Simulation summary

compound, symmetry, functional, result
orthorhombic Pb2TeS, #47, DFT-HSE06, conventional cell volume 367.3 Å³; number of formula units Z 3
orthorhombic CrHPO3·2H2O, #19, r2SCAN+U, conventional cell volume (Z = 4) 465.6 Å³
orthorhombic LaZnAl2Si, #42, DFT-PBEsol, conventional cell volume 378.7 Å³; number of formula units Z 4; volume per atom 18.94 Å³
hexagonal ScTiB4, #191, r2SCAN+SOC, conventional cell volume (6 atoms) 55.44 Å³
triclinic La23EuCu23ZnBi32, #1, r2SCAN+rVV10, conventional cell volume (Z = 1) 2019 Å³
rhombohedral rhenium(III) chloride (ReCl3), #166, "PET-MAD (a learned potential that was trained on r2SCAN), at its own relaxed structure and not DFT's", "conventional cell volume (hexagonal axes, 72 atoms) 1953 Å³"
Ta3Zr2CN4, P3m1, DFT (LDA), conventional cell volume 110.8 Å³; number of atoms in the cell 10
trigonal In3AlGa2N6, #157, PET-OMAD-S (machine-learned potential), conventional cell volume 159.1 Å³; number of atoms in the cell 12; volume per atom 13.26 Å³